DFT results

Compound	Space group	Functional	Result
L21 Pd₂ZrAl	-	optB88-vdW	unit cell volume (Z = 4) 268.8 Å³
orthorhombic Li2 Tl1	Cmcm	GGA-PBE	cell volume (Z = 4) 233.4 Å³
guyanaite (chromium oxide hydroxide)	Pnnm	r²SCAN	conventional cell volume (Z = 2) 61.12 Å³
orthorhombic Ba2 Bi3 K3	Fmmm	r2SCAN+rVV10	unit cell volume (64 atoms) 2744 Å³
cubic Ag1 Cu2 In1	F4̄3m	optB88-vdW	unit-cell volume (16 atoms) 258.3 Å³
FeB-type YNi	Pnma	SevenNet-0 (machine-learned potential)	unit-cell volume 161.9 Å³; number of atoms in the cell 8
MgAuAg	I4mm	GGA-PBEsol	unit cell volume 103.4 Å³; number of atoms in the cell 6; volume per atom 17.23 Å³
tetragonal As1 Co1 Li1	P4/nmm	r²SCAN	unit-cell volume (6 atoms) 84.00 Å³
orthorhombic NdOF (neodymium oxyfluoride)	Pnma	r2SCAN+rVV10	unit cell volume 164.9 Å³; number of formula units Z 4; volume per atom 13.74 Å³
hexagonal Ag3 Cd1	P6₃/mmc	PET-OMat-S (machine-learned potential)	unit cell volume 148.5 Å³; number of atoms in the cell 8
gahnite (Al₂ZnO₄)	-	MACE-MPA-0 (machine-learned potential)	unit-cell volume 547.0 Å³; number of atoms in the cell 56
tetragonal Ge1 Nb1 S8 Si1 Y1	I4̄m2	r²SCAN	unit cell volume (Z = 2) 527.4 Å³
Th2Rh3Ge5	Ibam	r²SCAN	unit cell volume 739.2 Å³; number of atoms in the cell 40
monoclinic Al1 K1 Se1 Te1	C2/c	r2SCAN+rVV10	unit cell volume (64 atoms) 2006 Å³; volume per atom 31.34 Å³
HfNCl	R-3m	r2SCAN+rVV10	conventional cell volume (hexagonal axes, Z = 6) 302.0 Å³; volume per atom 16.78 Å³
VTiGeSi3	C2	GGA-PBE	unit cell volume 167.3 Å³; number of formula units Z 2
trigonal Au3 Cu1 Ni2 Sn6	P3̄1m	r²SCAN	conventional cell volume 238.4 Å³; number of formula units Z 1; volume per atom 19.87 Å³
monoclinic Cr3 O8 W1	Pm	MACE-MPA-0 (machine-learned potential)	unit cell volume 137.7 Å³; number of atoms in the cell 12
ScGaS3	R-3m	HSE06+D3	unit cell volume (hexagonal axes) 627.9 Å³; number of atoms in the cell 30; volume per atom 20.93 Å³
tetragonal Rh2 Sc3 Sn1	P4/mmm	SevenNet-0 (machine-learned potential)	unit cell volume 113.5 Å³; number of atoms in the cell 6; volume per atom 18.92 Å³
MnIr3	P2/m	HSE	unit-cell volume (Z = 1) 56.50 Å³
AgGaSeSO8	Cm	GGA-PBEsol	volume of the conventional unit cell (Z = 2) 311.4 Å³
orthorhombic PBr₇ (phosphorus heptabromide)	Pnma	r2SCAN+rVV10	cell volume (Z = 4) 1026 Å³
hexagonal CrSe (chromium(II) selenide)	P6₃/mmc	LDA	cell volume (4 atoms) 62.07 Å³